Computed values

Compound	Space group	System	Theory	Remark	Result
Ba$_3$CaGe$_2$	Ibam	n-type carriers	HSE06 + spin-orbit coupling	-	maximum S²σ/τ at 600 K 17 ×10¹⁰ W/(m K² s); maximum S²σ/τ at 900 K 26 ×10¹⁰ W/(m K² s)
Ba$_3$In$_2$O$_9$W	P$\bar{3}$m1	p-type conduction	r²SCAN + spin-orbit coupling	-	maximum S²σ/τ at 300 K 20 ×10¹⁰ W/(m K² s); maximum S²σ/τ at 600 K 35 ×10¹⁰ W/(m K² s); maximum S²σ/τ at 900 K 41 ×10¹⁰ W/(m K² s)
alpha-O$_7$V$_2$Zn$_2$	-	p-type conduction	r²SCAN + spin-orbit coupling	-	maximum S²σ/τ at 300 K 11 ×10¹⁰ W/(m K² s); maximum S²σ/τ at 600 K 18 ×10¹⁰ W/(m K² s); maximum S²σ/τ at 900 K 19 ×10¹⁰ W/(m K² s)
GeSe$_2$	Ibam	p-type conduction	HSE06 + spin-orbit coupling	-	maximum S²σ/τ at 300 K 15 ×10¹⁰ W/(m K² s); maximum S²σ/τ at 600 K 31 ×10¹⁰ W/(m K² s); maximum S²σ/τ at 900 K 41 ×10¹⁰ W/(m K² s)
BiIrSe	P2$_1$3	n-type carriers	HSE06 + spin-orbit coupling	-	peak thermoelectric power factor per relaxation time at 300 K for a thermopower magnitude of 100 μV/K or more 13 ×10¹⁰ W/(m K² s)
NbO$_4$Sc	C2/m	n-type carriers	r²SCAN + spin-orbit coupling	-	maximum S²σ/τ at 300 K 5.0 ×10¹⁰ W/(m K² s); maximum S²σ/τ at 600 K 14 ×10¹⁰ W/(m K² s); maximum S²σ/τ at 900 K 22 ×10¹⁰ W/(m K² s)
CuGeSe$_7$Y$_3$	P6$_3$	n-type carriers	HSE06 + spin-orbit coupling	-	maximum S²σ/τ at 300 K 6.1 ×10¹⁰ W/(m K² s); maximum S²σ/τ at 600 K 16 ×10¹⁰ W/(m K² s); maximum S²σ/τ at 900 K 23 ×10¹⁰ W/(m K² s)
Cu$_2$S$_2$Se$_2$SiZn	Fmm2	p-type conduction	r²SCAN + spin-orbit coupling	-	maximum S²σ/τ at 300 K 20 ×10¹⁰ W/(m K² s); maximum S²σ/τ at 600 K 50 ×10¹⁰ W/(m K² s); maximum S²σ/τ at 900 K 71 ×10¹⁰ W/(m K² s)
Ba$_3$Cl$_2$O$_5$Tb$_2$	I4/mmm	p-type conduction	r²SCAN + spin-orbit coupling	-	maximum S²σ/τ at 300 K 7.1 ×10¹⁰ W/(m K² s); maximum S²σ/τ at 600 K 28 ×10¹⁰ W/(m K² s); maximum S²σ/τ at 900 K 46 ×10¹⁰ W/(m K² s)
AlBO$_4$Sr	Pccn	p-type conduction	HSE06 + spin-orbit coupling	The holes are so heavy that they may hop rather than move in bands, which the calculation assumes	maximum S²σ/τ at 900 K 8.0 ×10¹⁰ W/(m K² s)
AlRb$_6$Sb$_3$	P2$_1$/m	n-type carriers	HSE06 + spin-orbit coupling	-	maximum S²σ/τ at 300 K 2.9 ×10¹⁰ W/(m K² s); maximum S²σ/τ at 900 K 13 ×10¹⁰ W/(m K² s)
AgScSe$_2$	P$\bar{3}$m1	p-type conduction	HSE06 + spin-orbit coupling	-	maximum S²σ/τ at 300 K 26 ×10¹⁰ W/(m K² s); maximum S²σ/τ at 600 K 64 ×10¹⁰ W/(m K² s); maximum S²σ/τ at 900 K 100 ×10¹⁰ W/(m K² s)
CdHgMg$_2$S$_4$	I$\bar{4}$2m	n-type carriers	r²SCAN + spin-orbit coupling	-	maximum S²σ/τ at 300 K 1.9 ×10¹⁰ W/(m K² s); maximum S²σ/τ at 600 K 5.1 ×10¹⁰ W/(m K² s); maximum S²σ/τ at 900 K 9.2 ×10¹⁰ W/(m K² s)
CdInSbTe	R3m	n-type carriers	r²SCAN + spin-orbit coupling	The undoped crystal's own electrons and holes change the coefficient by 10 μV/K or more up to 10¹⁸ per cm³ at 900 K, and the second set's often at heavier doping and lower temperature too. Those values hang on the gap, and on giving electrons and holes the same relaxation time. r2SCAN usually makes a gap too narrow. HSE06 gives these bands a gap of 0.55 eV	peak thermoelectric power factor per relaxation time at 600 K for a thermopower magnitude of 100 μV/K or more 2.0 ×10¹⁰ W/(m K² s)
Al$_4$CN$_2$O	I$\bar{4}$2m	n-type carriers	HSE06 + spin-orbit coupling	-	maximum S²σ/τ at 300 K 2.6 ×10¹⁰ W/(m K² s); maximum S²σ/τ at 600 K 8.8 ×10¹⁰ W/(m K² s); maximum S²σ/τ at 900 K 19 ×10¹⁰ W/(m K² s)
α-CN$_2$Sr	Pnma	p-type conduction	r²SCAN + spin-orbit coupling	-	maximum S²σ/τ at 300 K 14 ×10¹⁰ W/(m K² s); maximum S²σ/τ at 600 K 42 ×10¹⁰ W/(m K² s); maximum S²σ/τ at 900 K 59 ×10¹⁰ W/(m K² s)